Computed values

When Y3GaO6 (Cmc21, no. 36) is calculated with r2SCAN meta-GGA, the unit cell volume (40 atoms) is 530.4 Å³.
We ran DFT-LDA on zinc-blende cadmium sulfide and found that its unit cell volume (8 atoms) is 192.5 Å³ and its volume per atom is 24.06 Å³.
We ran PET-OMAD-S (machine-learned potential) on cubic cesium tin iodide (Pm-3m, no. 221) and found that its unit cell volume is 229.1 Å³ and its number of atoms in the cell is 5.
We ran r2SCAN meta-GGA on Pd7PtB4 (Cm, no. 8) and found that its unit cell volume is 306.0 Å³ and its number of atoms in the cell is 24.
We ran PET-OMAD-S (machine-learned potential) on AgGeSiP3 (Cm, no. 8) and found that its unit cell volume is 237.9 Å³ and its number of atoms in the cell is 12.
When delta-titanium hydride is calculated with rSCAN, the unit cell volume is 85.17 Å³ and the number of atoms in the cell is 12.
When FeB-type hafnium monosilicide is calculated with GGA-PBEsol, the unit cell volume (Z = 4) is 133.7 Å³ and the volume per atom is 16.71 Å³.
When Ti3Ni2Pt6Cu (P4/mmm, no. 123) is calculated with r2SCAN meta-GGA, the unit cell volume is 168.4 Å³ and the number of formula units Z is 1.